Computed values

| Crystal | Symmetry | Theory | Remark | Result |
|---|---|---|---|---|
| monoclinic VOSe | C2/m, monoclinic | r2SCAN+rVV10 | - | unit cell volume (Z = 4) 188.8 Å³ |
| monoclinic germanium(IV) oxide | C2/m, monoclinic | rigid-ion Morse (force field) | - | unit cell volume 178.2 Å³; number of formula units Z 6 |
| orthorhombic Rh$_{48}$W$_{15}$Y | Fmm2, orthorhombic | DFT (r2SCAN) | - | unit cell volume (Z = 4) 3622 Å³ |
| Sc2CF2 | R-3m | rev-vdW-DF2 | - | unit cell volume (hexagonal axes, Z = 3) 198.1 Å³ |
| hexagonal lanthanum sesquioxide | P$\bar{3}$m1, trigonal | PBE0 | - | unit cell volume (5 atoms) 81.70 Å³ |
| hexagonal mercury(II) sulfide | P6$_3$mc, hexagonal | SevenNet-l3i5 (machine-learned potential) | - | unit cell volume (Z = 4) 216.8 Å³ |
| La4AsO2 | P3m1 | r2SCAN+rVV10 | - | unit cell volume 193.7 Å³; number of atoms in the cell 7 |
| CdIn2SnO6 | P-6m2 | DFT (r2SCAN) | - | unit cell volume 137.6 Å³; number of atoms in the cell 10 |
| monoclinic CuCdSe$_2$O$_6$ | P2$_1$/c, monoclinic | MS2 | - | unit cell volume 575.6 Å³; number of atoms in the cell 40 |
| tetragonal Ca$_2$Sr$_2$Sb$_2$S | I4/mmm, tetragonal | DFT (r2SCAN) | - | unit cell volume 463.7 Å³; number of atoms in the cell 14 |
| BaHCl | P4/nmm | vdW-DF-cx | - | unit cell volume (6 atoms) 134.5 Å³ |
| tetragonal Nb$_9$Ba$_3$O$_{14}$Br | P4mm, tetragonal | DFT (r2SCAN) | - | unit cell volume 391.8 Å³; number of atoms in the cell 27; volume per atom 14.51 Å³ |
| cubic Ga$_4$As$_3$P | P$\bar{4}$3m, cubic | DFT (r2SCAN) | - | unit cell volume 177.0 Å³; number of atoms in the cell 8 |
| orthorhombic Co$_{18}$Ge$_{17}$B | Imm2, orthorhombic | DFT (r2SCAN) | - | unit cell volume 959.0 Å³; number of atoms in the cell 72 |
| Mg2CdZnS4 | I-42m | PET-MAD-S 1.6 (machine-learned potential) | - | unit cell volume (16 atoms) 359.2 Å³ |
| monoclinic Sn$_2$MoS$_2$Se$_4$ | C2/m, monoclinic | r2SCAN+rVV10 | - | unit cell volume 432.7 Å³; number of atoms in the cell 18; volume per atom 24.04 Å³ |
| sulvanite-type copper tantalum sulfide | - | HSEsol | - | unit cell volume 164.8 Å³; number of atoms in the cell 8 |
| rhombohedral InCdCaNaBr$_6$ | R3, rhombohedral | DFT (PBEsol) | - | unit cell volume (hexagonal axes, 30 atoms) 933.1 Å³ |
| tetragonal RbCsSCl$_6$ | I$\bar{4}$m2, tetragonal | DFT (PBEsol) | - | unit cell volume (Z = 2) 501.3 Å³; volume per atom 27.85 Å³ |
| hexagonal Ni$_2$Au$_3$Sr | P6/mmm, hexagonal | r2SCAN+rVV10 | - | unit cell volume (6 atoms) 108.5 Å³; volume per atom 18.08 Å³ |
| hexagonal Na$_2$Cd$_2$GeSn | P$\bar{6}$m2, hexagonal | r2SCAN+SOC | - | unit cell volume 141.6 Å³; number of formula units Z 1 |
| tetragonal TiHfC$_2$ | P4/mmm, tetragonal | DFT (PBEsol) | - | unit cell volume 44.63 Å³; number of formula units Z 1 |
| orthorhombic AlGaZn$_2$La | Imm2, orthorhombic | DFT (PBEsol) | - | unit cell volume (Z = 2) 191.1 Å³; volume per atom 19.11 Å³ |
| cubic Zn$_3$LaO$_4$ | P$\bar{4}$3m, cubic | DFT (PBE) | - | unit cell volume 118.6 Å³; number of atoms in the cell 8 |
| CsKH6GeO6 | R3 | DFT (PBEsol) | - | unit cell volume (hexagonal axes) 485.0 Å³; number of atoms in the cell 45; volume per atom 10.78 Å³ |
| tetragonal Re$_2$AuNaO$_8$ | I$\bar{4}$, tetragonal | DFT (PBEsol) | - | unit cell volume 328.6 Å³; number of atoms in the cell 24; volume per atom 13.69 Å³ |
| tetragonal RuCaO$_4$ | I4$_1$/a, tetragonal | SevenNet-0 (machine-learned potential) | not the ground state | unit cell volume 322.6 Å³; number of atoms in the cell 24 |
| tetragonal anhydrous beryllium sulfate | I$\bar{4}$, tetragonal | vdW-DF3-opt2 | - | unit cell volume 137.8 Å³; number of formula units Z 2 |
| monoclinic Ga$_2$Ni$_3$Co$_3$Nb$_4$ | Pm, monoclinic | DFT (r2SCAN) | - | unit cell volume (12 atoms) 157.4 Å³ |
| monoclinic argentic fluoride | P2$_1$/c, monoclinic | hybrid DFT (HSE06) | - | unit cell volume 94.09 Å³; number of atoms in the cell 6 |
| monoclinic niobium(IV) oxide | P2$_1$/c, monoclinic | hybrid DFT (HSE06) | - | unit cell volume (12 atoms) 139.1 Å³; volume per atom 11.59 Å³ |
| Hf3MoC4 | Pm-3m | DFT (PBEsol) | - | unit cell volume (8 atoms) 92.88 Å³ |